Calculated properties

strontium diazide (Sr(N₃)₂) in Fddd, no. 70
functional: HSE06 hybrid DFT
unit-cell volume (56 atoms): 853.4 Å³

CuFr₅O₂Te in P4/mmm, no. 123
functional: LDA+U
unit-cell volume (Z = 1): 326.7 Å³

aluminium monoxycarbide (Al₂CO) in P-4m2, no. 115
functional: DFT (PBEsol)
unit-cell volume (Z = 1): 44.50 Å³

Ca₅Ir₃O₁₂ in P-62m, no. 189
functional: r2SCAN meta-GGA
unit-cell volume: 242.9 Å³
number of formula units Z: 1